Computed values

## C17H12N2O4 (P-1)
r2SCAN+rVV10 results
conduction-band effective mass along b: 8.8 m0

## CsSm₂CuSe₄ (Cmcm, No. 63)
r2SCAN+rVV10 results
rms displacement of Cu along the a axis at 298 K: 0.132 angstrom
u_rms(Cu) along b at 298 K: 0.122 angstrom
root-mean-square displacement of copper along the c axis at 298 K: 0.116 angstrom
rms displacement of Se along the a axis at 298 K: 0.091 angstrom
u_rms(Se) along b at 298 K: 0.100 angstrom
root-mean-square displacement of selenium along the c axis at 298 K: 0.102 angstrom

## SnSe₂/MoO₃ van der Waals heterostructure
r2SCAN+rVV10 with HSE06 band edges results
remark: unreliable, as it has next to no gap
conduction-band edge of SnSe₂ above that of MoO₃: 0.830 eV

## Cu₄O(PO₄)₂ (Pnma, No. 62), 300 K
r²SCAN results
phonon thermal conductivity (κph): 1.3 W/(m K)
isotopically pure lattice thermal conductivity: 1.3 W/(m K)
phonon thermal conductivity κph in grains of size 100 nm: 1.1 W/(m K)
lattice thermal diffusivity: 0.51 mm²/s
isochoric heat capacity Cv: 2.54 MJ/(m³ K)
heat-capacity-weighted anharmonic phonon linewidth as a percentage of frequency: 6.8

## ScMgRu₄Ga₂ (P4/mmm, No. 123)
r²SCAN results
electric field gradient Vzz at Sc: -0.51 ×10²¹ V/m²
quadrupole asymmetry parameter for scandium: 0.00
absolute value of the nuclear quadrupole coupling constant of scandium: 2.72 MHz
frequency of the uppermost Sc NQR line: 0.582 MHz
electric field gradient Vzz at Mg: 0.45 ×10²¹ V/m²
quadrupole asymmetry parameter for magnesium: 0.00

## spinel Y₂MgSe₄, Mgᵢ defect, under the most favorable growth conditions for the defect
r2SCAN+rVV10 with HSE06 band edges results
remark: further charges may be stable
formation energy (charge +2, Fermi level at VBM): -2.73 eV
formation energy (charge +1, Fermi level at VBM): -0.70 eV
formation energy (charge 0, Fermi level at VBM): 1.43 eV

## Ti2CuAl8 (P4/mmm)
SevenNet-0 (machine-learned potential) results
volume per atom: 15.7 Å^3/atom

## Y₃RhZn₈ (R3m, No. 160)
r²SCAN results
real part of the relative permittivity at 633 nm: -0.96
imaginary part of the dielectric function at 633 nm: 21

## SrHfP2 (R3m)
r²SCAN results
wavelength of the dip in reflectivity: 450 nm
dip reflectance: 27 %

## Li2CaRuCl8 (P-1)
HSE06 results
calculated smallest direct gap: 1.97 eV

## Ti₄GaN₂ (P6₃/mmc, No. 194)
r²SCAN results
formation energy per atom: -1.37 eV/atom

## ordered CdS₀.₂Se₀.₆Te₀.₂ (R3m, No. 160)
PBEsol results
formation energy per atom: -0.44 eV/atom

## SnCl₄ (tin(IV) chloride) (P4̄3m, No. 215)
rev-vdW-DF2 results
remark: doubtful: two programs disagree under rev-vdW-DF2
volume per atom: 29.9 Å^3/atom

## LiInMo₃O₈ (P3m1, No. 156), V_Mo defect
r2SCAN with HSE06 band edges results
photoluminescence linewidth at 300 K for recombination of a valence-band hole with the defect in charge state -1: 0.46 eV

## ordered CdSe₀.₂₅S₀.₇₅ (R3m, No. 160), Se_Cd defect, crystallographic site 3a located at 0, 0, 0.5
r2SCAN+rVV10 with HSE06 band edges results
remark: further charges may be stable
no-phonon line energy for electron trapping by the defect in charge state +1: 1.34 eV
Franck–Condon shift for electron capture at charge +1: 0.58 eV
avg. phonon energy (e⁻ capture at q = +1): 23 meV
lower limit of the Huang-Rhys parameter for electron capture at q = +1: 24.8
classical CC-diagram barrier to nonradiative electron trapping by a defect of charge +1: 0.24 eV
PL peak position for radiative electron capture by the +1 charge state: 0.75 eV

## Sr₂PdSn (Amm2, No. 38)
r²SCAN results
ρλ product along the least favorable axis: 65.6 ×10⁻¹⁶ Ω m²

## Ca₃NiP₄ (Immm, No. 71)
r²SCAN results
remark: metallic, and in good metals electrons carry most of the heat
K/μ: 1.83
longitudinal speed of sound: 6.33 km/s
vt: 3.56 km/s
Debye-averaged speed of sound: 3.96 km/s
ΘD: 429 K
glass limit of κ_lat: 0.99 W/(m K)

## (1110)-oriented ordered Mg₀.₂Hg₀.₈Te surface (I4̄m2, No. 119), MgHg₄Te₅-terminated, with MgHg₄Te₅ beneath
r2SCAN+rVV10 results
displacement of surface tellurium atoms away from the middle of the slab: 0.24 angstrom
displacement of surface mercury atoms away from the middle of the slab: -0.63 angstrom
displacement of surface magnesium atoms away from the middle of the slab: -0.60 angstrom

## Sc₂InS (R3̄m, No. 166)
r²SCAN results
mass density: 4.707 g/cm^3
avg. NN distance rNN: 2.680 angstrom
unit-cell parameter a: 3.573 angstrom
length of lattice vector c: 22.66 angstrom
average of the 6 shortest interatomic distances from the In site: 3.077 angstrom

## BiAlRhO₆ (P3̄1c, No. 163), 300 K
r²SCAN results
cubic anharmonicity of the forces at classical thermal amplitudes as a percentage of the harmonic term: 14
four-phonon percentage of the total scattering rate of heat-carrying phonons: 3
Wigner coherence term as a percentage of total κL: 2

## In2MoO6 (P42/mnm), F on O's site, site 4f at 0.28 0.28 0, in the growth that favours it most
r2SCAN with HSE06 band edges results
remark: further charges may be stable; Its formation energy is below zero at every Fermi level, so either the crystal takes up this defect in bulk, or a competing phase that would limit it isn't listed
formation energy (charge +1, Fermi level at VBM): -2.75 eV
formation energy (charge 0, Fermi level at VBM): -0.59 eV

## 6R-CaGe2 (R-3m)
HSE06+SOC results
undoped electrical conductivity over relaxation time at 300 K: 49 ×10¹⁸ per Ω m s
undoped electrical conductivity over relaxation time at 600 K: 51 ×10¹⁸ per Ω m s
undoped electrical conductivity over relaxation time at 900 K: 54 ×10¹⁸ per Ω m s

## columbite-type magnesium metavanadate, F_O defect, 8d (0.1, 0.4, 0.05), at the defect's most favourable chemical potentials
r2SCAN with HSE06 band edges results
remark: further charges may be stable
formation energy ΔEf with the Fermi level at the center of the bandgap: -0.24 eV

## Cu₂ScSb₂O₄Se₂ (I4/mmm, No. 139)
r2SCAN+rVV10 results
formation energy per atom: -1.51 eV/atom